{"formula": "hexagonal YCo₃B₂", "sg": "P6/mmm, No. 191", "case": "under an applied pressure of 15 GPa", "xc": "HSEsol", "lowest ω_opt(Γ) (< 0 if imaginary) [cm^-1]": 184.4}
{"formula": "orthorhombic Sr₂CoO₃H", "sg": "Immm, No. 71", "xc": "PBEsol", "lowest ω_opt(Γ) (< 0 if imaginary) [cm^-1]": 128.3}
{"formula": "tetragonal Li₃NbO₄", "sg": "I4/mmm, No. 139", "case": "(110)-plane biaxial strain: +0.75%", "xc": "PBEsol", "lowest ω_opt(Γ) (< 0 if imaginary) [cm^-1]": -152.2}
{"formula": "Eu2FeH6", "sg": "Fm-3m", "case": "+0.5% biaxial strain in the (001) plane", "xc": "PBEsol", "lowest ω_opt(Γ) (< 0 if imaginary) [cm^-1]": 107.8}
{"formula": "BaPb2Te3", "sg": "P-3m1", "xc": "HSE06", "lowest ω_opt(Γ) (< 0 if imaginary) [cm^-1]": 31.28}
{"formula": "Ba2AlTaO6", "sg": "Fm-3m", "case": "at 5 GPa", "xc": "r²SCAN", "lowest ω_opt(Γ) (< 0 if imaginary) [cm^-1]": 147.0, "orientation-averaged phonon thermal conductivity at 300 K [W/(m K)]": 11.65, "isotropic average of the lattice thermal conductivity tensor at 300 K in the absence of isotopic disorder [W/(m K)]": 11.72}
{"formula": "cubic ZrV₄W", "sg": "F-43m, No. 216", "xc": "HISS", "lowest ω_opt(Γ) (< 0 if imaginary) [cm^-1]": 160.1}
{"formula": "tetragonal TaRuRhGa", "sg": "I-4m2, No. 119", "xc": "PBEsol", "lowest ω_opt(Γ) (< 0 if imaginary) [cm^-1]": 127.5}